Calculated properties

We ran PET-OMat-S (machine-learned potential) on the strontium iron ruthenium oxide SrFeRuO₆ [P312] and found that its cell volume V (Z = 1) is 126.2 Å³. We ran OFR2 on BaTiSn2O6 [P4mm] (remark: doubtful: it relaxed to a cell whose proportions differ from the given one's by over 8%) and found that its unit cell volume is 136.6 Å³ and its number of formula units Z is 1. We ran PBE+D3 on perovskite erbium ferrite and found that its volume of the conventional unit cell (20 atoms) is 220.6 Å³ and its volume per atom is 11.03 Å³. We ran PET-MAD-S 1.6 (machine-learned potential) on the yttrium scandium indium nitride Y₂ScInN₄ [Pmmm] and found that its conventional cell volume is 107.4 Å³ and its number of atoms in the cell is 8. When CdGa2Pb2 [Cmmm] is calculated with PBE+D3(BJ), the unit cell volume is 256.4 Å³ and the number of atoms in the cell is 10. When the calcium magnesium palladium germanide Ca₂MgPd₄Ge₃ [P4̄m2] is calculated with r2SCAN, the volume of the unit cell is 190.3 Å³ and the number of atoms in the cell is 10. We ran r2SCAN on monoclinic lanthanum orthophosphate and found that its conventional cell volume is 307.9 Å³ and its number of formula units Z is 4. When disilicon dinitride oxide [Cmc2₁] is calculated with CHGNet 0.3.0 (machine-learned potential), the volume of the unit cell (Z = 4) is 243.5 Å³ and the volume per atom is 12.18 Å³. When the Ta-Nb-Mo-W compound TaNb₂MoW₁₂ [Fmmm] is calculated with PET-MAD-S 1.6 (machine-learned potential), the conventional cell volume is 1042 Å³ and the number of atoms in the cell is 64. When the hafnium chromium nitride HfCr₂N [Immm] is calculated with PET-OMat-S (machine-learned potential), the unit-cell volume (Z = 4) is 212.0 Å³. When CdZn3O4 [P-4m2] is calculated with PET-OMat-S+D3(BJ) (machine-learned potential), the unit cell volume (8 atoms) is 105.0 Å³. We ran r2SCAN on Hg₃TiTcO₃F₇ [Pc] and found that its unit-cell volume is 512.1 Å³, its number of formula units Z is 2 and its volume per atom is 17.07 Å³. When InGa2AlAs4 [I-42m] is calculated with LDA, the conventional cell volume is 375.7 Å³ and the number of formula units Z is 2. When the Ru-Rh compound RuRh₂ [C2/m] is calculated with r2SCAN, the conventional cell volume (Z = 4) is 163.9 Å³ and the volume per atom is 13.66 Å³. We ran TM on Zr₂GeN [P6₃/mmc] and found that its unit cell volume is 125.3 Å³ and its number of formula units Z is 2. When ordered NiGe₀.₂₅Si₀.₇₅ [Pm] is calculated with PBE, the cell volume V is 100.8 Å³ and the number of atoms in the cell is 8. We ran PBEsol on cubic tetranickel nitride and found that its cell volume V is 49.50 Å³ and its number of atoms in the cell is 5. When In₅NSb₄ [I4̄] is calculated with AM05, the cell volume V is 593.8 Å³, the number of atoms in the cell is 20 and the volume per atom is 29.69 Å³. When SrZn2Ge2 [I4/mmm] is calculated with SevenNet-l3i5 (machine-learned potential), the unit cell volume (10 atoms) is 210.9 Å³. We ran PBEsol on ordered Ta₀.₆₂₅Nb₀.₃₇₅ [P4/mmm] and found that its cell volume V is 140.8 Å³ and its number of atoms in the cell is 8. We ran r2SCAN+rVV10 on Ag₂₄FeP₇Te₃₂ [P1] and found that its unit-cell volume is 1847 Å³ and its number of atoms in the cell is 64. When the hafnium zirconium iodide HfZrI₈ [P2] is calculated with PET-MAD-S 1.6+D3(BJ) (machine-learned potential), the conventional cell volume is 401.4 Å³ and the number of formula units Z is 1. We ran MS0 on ordered Mg₀.₅Cd₀.₅Se [P4̄m2] and found that its conventional cell volume (8 atoms) is 220.9 Å³. When Sr2SCl2 [Ibam] is calculated with PET-MAD-S 1.6+D3(BJ) (machine-learned potential), the volume of the conventional unit cell (20 atoms) is 643.0 Å³ and the volume per atom is 32.15 Å³.